Computed values

r²SCAN run on scheelite-type CaMoO4 [I41/a] finished: ΔH_f = -2.76 eV/atom [measured: formation enthalpy -1546 kJ/mol (tetragonal, 298 K)]
r²SCAN run on O2ScSr [P21/m] finished: ΔH_f = -3.13 eV/atom
vdW-DF3-opt2 run on AsB4PSb2 [Amm2] finished: ΔH_f = 0.18 eV/atom
BEEF-vdW run on Nb3Pd [P4/mmm] finished: ΔH_f = -0.08 eV/atom
r²SCAN run on AuBaSi3Y [Fmmm] finished: ΔH_f = -0.66 eV/atom
r2SCAN+rVV10 run on OsRuTe4 [P2/m] finished: ΔH_f = -0.28 eV/atom
rev-vdW-DF2 run on CdO6Si2Sn [R-3] finished: ΔH_f = -2.15 eV/atom
WC run on BeGe2MgP4 [I-4] (remark: doubtful: it includes the strain energy of another functional's geometry) finished: ΔH_f = -0.26 eV/atom